First-principles data

Compound, Space group, Method, Result
MgI2·8H2O, Cmce, r2SCAN+rVV10, electron density of states mass 0.41 m_e; effective density of conduction states at 300 K 6.5e+18 per cm³; distance to the next conduction band 1.48 eV; hole mass 2.9 m_e; hole density of states mass 2.9 m_e; effective density of valence states at 300 K 1.2e+20 per cm³
BaPoO3, P21/m, r2SCAN, electron density of states mass 2.5 m_e; effective density of conduction states at 300 K 9.9e+19 per cm³; distance to the next conduction band 1.16 eV; hole mass 0.40 m_e; hole density of states mass 2.0 m_e; effective density of valence states at 300 K 6.8e+19 per cm³
C20H16CoN6O10, P-1, r2SCAN+rVV10, electron density of states mass 10 m_e; effective density of conduction states at 300 K 7.9e+20 per cm³; distance to the next conduction band of its spin 0.07 eV; distance to the conduction bottom of the other spin 0.14 eV; hole density of states mass 11 m_e; effective density of valence states at 300 K 9e+20 per cm³
NaAgHgCl4, Imma, r2SCAN+rVV10, electron density of states mass 0.35 m_e; effective density of conduction states at 300 K 5.2e+18 per cm³; distance to the next conduction band 0.61 eV; hole mass 3.4 m_e; hole density of states mass 9.1 m_e; effective density of valence states at 300 K 6.9e+20 per cm³
Li3Ag3CuF8, C2/m, r2SCAN, electron density of states mass 12 m_e; effective density of conduction states at 300 K 1.1e+21 per cm³; distance to the next conduction band of its spin 0.36 eV; hole density of states mass 20 m_e; effective density of valence states at 300 K 2.2e+21 per cm³; distance to the next valence band of its spin 0.62 eV
Sr3In2O5F2, I4/mmm, r2SCAN, electron density of states mass 0.36 m_e; effective density of conduction states at 300 K 5.4e+18 per cm³; distance to the next conduction band 1.47 eV; hole mass 0.80 m_e; hole density of states mass 2.6 m_e; effective density of valence states at 300 K 1e+20 per cm³
LiCuNp2O2Se2, P-4m2, r2SCAN, electron density of states mass 3.3 m_e; effective density of conduction states at 300 K 1.5e+20 per cm³; distance to the next conduction band of its spin 0.00 eV; hole mass 12 m_e; hole density of states mass 10 m_e; effective density of valence states at 300 K 8.1e+20 per cm³
C8H12O8Si, P-421c, r2SCAN+rVV10, electron density of states mass 4.0 m_e; effective density of conduction states at 300 K 2e+20 per cm³; distance to the next conduction band 0.00 eV; hole mass 7.5 m_e; hole density of states mass 11 m_e; effective density of valence states at 300 K 9.7e+20 per cm³
Ca3SiO4Cl2, P21/c, r2SCAN, electron density of states mass 0.55 m_e; effective density of conduction states at 300 K 1e+19 per cm³; distance to the next conduction band 0.27 eV; hole mass 5.5 m_e; hole density of states mass 6.8 m_e; effective density of valence states at 300 K 4.5e+20 per cm³
Tl2CeAg2Se4, C2/m, r2SCAN+rVV10, electron density of states mass 28 m_e; effective density of conduction states at 300 K 3.7e+21 per cm³; distance to the next conduction band 0.03 eV; hole mass 1.7 m_e; hole density of states mass 2.4 m_e; effective density of valence states at 300 K 9.4e+19 per cm³
K2Pd3Se4, Fddd, r2SCAN+rVV10, electron density of states mass 2.2 m_e; effective density of conduction states at 300 K 8e+19 per cm³; distance to the next conduction band 0.20 eV; hole mass 1.8 m_e; hole density of states mass 2.8 m_e; effective density of valence states at 300 K 1.2e+20 per cm³
KAuSe2, P4/mbm, r2SCAN+rVV10, electron density of states mass 3.4 m_e; effective density of conduction states at 300 K 1.6e+20 per cm³; distance to the next conduction band 0.00 eV; hole mass 1.5 m_e; hole density of states mass 1.9 m_e; effective density of valence states at 300 K 6.4e+19 per cm³
Na2CoTiF8, Cmmm, r2SCAN+U, electron density of states mass 35 m_e; effective density of conduction states at 300 K 5.2e+21 per cm³; distance to the next conduction band of its spin 0.04 eV; hole density of states mass 33 m_e; effective density of valence states at 300 K 4.7e+21 per cm³; distance to the next valence band of its spin 0.71 eV
BaYCuTeSe2, Cmcm, r2SCAN+rVV10, electron density of states mass 0.75 m_e; effective density of conduction states at 300 K 1.6e+19 per cm³; distance to the next conduction band 0.42 eV; hole mass 0.53 m_e; hole density of states mass 0.72 m_e; effective density of valence states at 300 K 1.5e+19 per cm³
ordered Na0.5Li1.5Si3, Pnma, r2SCAN, electron density of states mass 2.1 m_e; effective density of conduction states at 300 K 7.5e+19 per cm³; distance to the next conduction band 0.00 eV; hole mass 0.53 m_e; hole density of states mass 0.73 m_e; effective density of valence states at 300 K 1.6e+19 per cm³
C40H26K2O8, C2/c, r2SCAN+rVV10, electron density of states mass 11 m_e; effective density of conduction states at 300 K 8.8e+20 per cm³; distance to the next conduction band 0.00 eV; hole mass 26 m_e; hole density of states mass 15 m_e; effective density of valence states at 300 K 1.4e+21 per cm³
Ca(AsF6)F, P-1, r2SCAN, electron density of states mass 1.0 m_e; effective density of conduction states at 300 K 2.7e+19 per cm³; distance to the next conduction band 0.76 eV; hole mass 26 m_e; hole density of states mass 23 m_e; effective density of valence states at 300 K 2.7e+21 per cm³
C8H16N2O8S2, P-1, r2SCAN+rVV10, electron density of states mass 6.3 m_e; effective density of conduction states at 300 K 4e+20 per cm³; distance to the next conduction band 0.59 eV; hole mass 16 m_e; hole density of states mass 12 m_e; effective density of valence states at 300 K 1.1e+21 per cm³
CsNpBr6, C2/c, r2SCAN+rVV10, electron density of states mass 2.3 m_e; effective density of conduction states at 300 K 8.8e+19 per cm³; distance to the next conduction band of its spin 0.01 eV; distance to the conduction bottom of the other spin 0.97 eV; hole mass 9.8 m_e; hole density of states mass 4.7 m_e
CaMn2O4, I41/a, r2SCAN+U, electron density of states mass 4.0 m_e; effective density of conduction states at 300 K 2e+20 per cm³; distance to the next conduction band of its spin 0.00 eV; distance to the conduction bottom of the other spin 0.78 eV; hole mass 2.5 m_e; hole density of states mass 2.3 m_e
hexagonal K2CrF6, -, r2SCAN+U, electron density of states mass 9.6 m_e; effective density of conduction states at 300 K 7.5e+20 per cm³; distance to the next conduction band of its spin 0.00 eV; distance to the conduction bottom of the other spin 1.47 eV; hole mass 21 m_e; hole density of states mass 16 m_e
AsF5, I4/m, r2SCAN+rVV10, electron density of states mass 0.98 m_e; effective density of conduction states at 300 K 2.4e+19 per cm³; hole mass 34 m_e; hole density of states mass 43 m_e; effective density of valence states at 300 K 7.1e+21 per cm³; distance to the next valence band 0.39 eV
C16H14O4S2, P-1, r2SCAN+rVV10, electron density of states mass 9.5 m_e; effective density of conduction states at 300 K 7.3e+20 per cm³; distance to the next conduction band 0.10 eV; hole mass 6.5 m_e; hole density of states mass 4.4 m_e; effective density of valence states at 300 K 2.3e+20 per cm³
BaPdHfSe3, Cmcm, r2SCAN, electron density of states mass 1.3 m_e; effective density of conduction states at 300 K 3.7e+19 per cm³; distance to the next conduction band 0.00 eV; hole mass 0.61 m_e; hole density of states mass 1.5 m_e; effective density of valence states at 300 K 4.4e+19 per cm³
K2GeSe3, C2/m, r2SCAN+rVV10, electron density of states mass 0.96 m_e; effective density of conduction states at 300 K 2.3e+19 per cm³; distance to the next conduction band 0.88 eV; hole mass 1.4 m_e; hole density of states mass 2.9 m_e; effective density of valence states at 300 K 1.2e+20 per cm³
RbNbO(SO4)2, Pnma, r2SCAN, electron density of states mass 8.9 m_e; effective density of conduction states at 300 K 6.7e+20 per cm³; distance to the next conduction band 0.00 eV; hole mass 32 m_e; hole density of states mass 19 m_e; effective density of valence states at 300 K 2e+21 per cm³
C16H15N3O2, Cc, r2SCAN+rVV10, electron density of states mass 2.1 m_e; effective density of conduction states at 300 K 7.6e+19 per cm³; distance to the next conduction band 0.37 eV; hole mass 19 m_e; hole density of states mass 8.5 m_e; effective density of valence states at 300 K 6.2e+20 per cm³
Sn3O2F2, Pnma, r2SCAN+rVV10, electron density of states mass 2.0 m_e; effective density of conduction states at 300 K 7e+19 per cm³; distance to the next conduction band 0.00 eV; hole mass 1.7 m_e; hole density of states mass 3.0 m_e; effective density of valence states at 300 K 1.3e+20 per cm³
Sr2CaTi3O9, Pm, r2SCAN, electron density of states mass 1.3 m_e; effective density of conduction states at 300 K 3.5e+19 per cm³; distance to the next conduction band 0.02 eV; hole mass 2.8 m_e; hole density of states mass 6.1 m_e; effective density of valence states at 300 K 3.7e+20 per cm³
Ba3NiRuSbO9, P-3m1, r2SCAN+U, electron density of states mass 8.2 m_e; effective density of conduction states at 300 K 5.9e+20 per cm³; distance to the next conduction band of its spin 0.07 eV; hole mass 5.6 m_e; hole density of states mass 5.6 m_e; effective density of valence states at 300 K 3.3e+20 per cm³
CaHgSiO4·H2O, Cc, r2SCAN, electron density of states mass 0.76 m_e; effective density of conduction states at 300 K 1.6e+19 per cm³; distance to the next conduction band 2.13 eV; hole mass 6.2 m_e; hole density of states mass 8.1 m_e; effective density of valence states at 300 K 5.8e+20 per cm³
LiCrSi2O6, P21/c, r2SCAN+U, electron density of states mass 12 m_e; effective density of conduction states at 300 K 1e+21 per cm³; distance to the next conduction band of its spin 0.00 eV; hole mass 13 m_e; hole density of states mass 12 m_e; effective density of valence states at 300 K 1.1e+21 per cm³